Computed values

We ran r2SCAN+rVV10 with HSE06 band edges on H_i in ordered Mg0.5Zn0.5Se [Cm, no. 8] and found that its E(+1/-1) - E_VBM is 1.63 eV and its E_CBM - E(+1/-1) is 1.37 eV.

We ran DD-RSH-CAM on Sc on Te's site in Sc6TeO12 [R-3] and found that its E(-2/-3) - E_VBM is 2.45 eV and its E_CBM - E(-2/-3) is 4.24 eV.

When S_Cl in AuCl [I4_1/amd, no. 141] is calculated with HSE, the E(0/-1) - E_VBM is 1.07 eV and the E_CBM - E(0/-1) is 1.08 eV.

We ran DD-RSH-CAM on V_O in triclinic CaO5Si2 (2i position, fractional coordinates 0.07, 0.2, 0.39) and found that its E(+2/0) - E_VBM is 5.13 eV, its E_CBM - E(+2/0) is 3.84 eV, its E(0/-1) - E_VBM is 7.97 eV, its E_CBM - E(0/-1) is 1.01 eV, its E(-1/-2) - E_VBM is 8.21 eV and its E_CBM - E(-1/-2) is 0.76 eV.

When Cl_O in O9Ta2Te2 [P2_1/c, no. 14] (4e Wyckoff site, (x, y, z) = (0.28, 0.07, 0.91)) is calculated with r2SCAN with HSE06 band edges (remark: further charges may be stable), the E(+1/-1) - E_VBM is 3.77 eV and the E_CBM - E(+1/-1) is 0.90 eV.

When La on Zr's site next to Nb on Zr's site in monoclinic ZrO2 [P21/c] is calculated with PBE0 (remark: the host may rearrange around La_Zr–Nb_Zr(+2)), the E(+2/+1) - E_VBM is 0.65 eV.

We ran PBE0 on the Hf_Si–V_O center in low quartz (O2Si) (remark: Hf_Si–v_O(+2) may not be converged) and found that its E(+2/0) - E_VBM is 3.62 eV.

We ran r2SCAN with HSE06 band edges on O vacancy in Li4UO5 [I4/m] (site 8h at 0.09 0.71 0) and found that its E(+2/+1) - E_VBM is 2.10 eV and its E_CBM - E(+2/+1) is 1.93 eV.